DFT results

We ran r2SCAN meta-GGA on K2CuIO6 [P-3m1] and found that its unit cell volume is 155.0 Å³, its number of formula units Z is 1 and its volume per atom is 15.50 Å³. When Bi3PTe2Br2 [R3m] is calculated with rev-vdW-DF2, the conventional cell volume (hexagonal axes, Z = 3) is 772.1 Å³. We ran r2SCAN+rVV10 on Cs2TeO3 [P-3] and found that its unit-cell volume is 307.8 Å³ and its number of atoms in the cell is 12. When triclinic CdZnAsPS6 [P1, No. 1] is calculated with rev-vdW-DF2, the unit cell volume (Z = 1) is 217.2 Å³.